Q: What does DFT-r2SCAN give for Mg3ZrIr4 (Im-3m, no. 229)?
A: The C_abs/V of a small sphere in water (400–700 nm) is 14 μm²/μm³ and the C_abs/V of a small sphere in water (700–1350 nm) is 7.3 μm²/μm³.

Q: What does DFT-r2SCAN give for La2Pd4AuSi3 (P-4m2, no. 115)?
A: The C_abs/V of a small sphere in water (400–700 nm) is 24 μm²/μm³ and the C_abs/V of a small sphere in water (700–1350 nm) is 6.5 μm²/μm³.